Calculated properties

CdNiF5 (cadmium nickel fluoride) (space group #2) by r2SCAN+U → unit cell volume 177.5 Å³, number of atoms in the cell 14, volume per atom 12.68 Å³
CN3V2Zr2 (space group #65) by r2SCAN → unit cell volume (Z = 2) 172.6 Å³, volume per atom 10.79 Å³
Rb16Li8GaAl7H48 (space group C2/m) by r2SCANh → unit cell volume (160 atoms) 2318 Å³, volume per atom 14.49 Å³
BaHfS3 (barium hafnium sulfide) (space group #194) by MACE-MPA-0 (machine-learned potential) → cell volume (10 atoms) 262.5 Å³
intermetallic Cr2Ni3Zn (space group #123) by PBEsol → unit cell volume (Z = 2) 131.1 Å³
Nb3C2 (niobium carbide) (space group #167) by PBEsol → cell volume (hexagonal axes, Z = 6) 382.3 Å³
GaGe (space group Cmcm) by r2SCAN → volume of the conventional unit cell (8 atoms) 168.0 Å³, volume per atom 21.00 Å³
Rb2CdSnTe4 (space group I-42m) by PET-OMAD-S (machine-learned potential) → cell volume V 562.7 Å³, number of atoms in the cell 16
MoNbSe2Te2 (space group #156) by rev-vdW-DF2 → cell volume V 140.9 Å³, number of atoms in the cell 6, volume per atom 23.48 Å³
B2 CuPd by r2SCAN → cell volume (2 atoms) 26.57 Å³
Tl4La3InS8 (thallium lanthanum indium sulfide) (space group #166) by r2SCAN+rVV10 → conventional cell volume (hexagonal axes, Z = 3) 1329 Å³, volume per atom 27.68 Å³
YSc3Al4 (space group Im-3m) by HSE06 → conventional cell volume 323.1 Å³, number of formula units Z 2
AsIn3NP (space group #8) by PBEsol → unit cell volume (Z = 4) 542.1 Å³, volume per atom 22.59 Å³
SrAl4Te7 (strontium aluminum telluride) (space group #31) by r2SCAN+rVV10 → unit cell volume 816.2 Å³, number of atoms in the cell 24
Ti5IrO12 (titanium iridium oxide) (space group #22) by r2SCAN+U → conventional cell volume 836.6 Å³, number of formula units Z 4, volume per atom 11.62 Å³
intermetallic CaLa2Cu (space group #166) by PBEsol → conventional cell volume (hexagonal axes) 380.4 Å³, number of formula units Z 3, volume per atom 31.70 Å³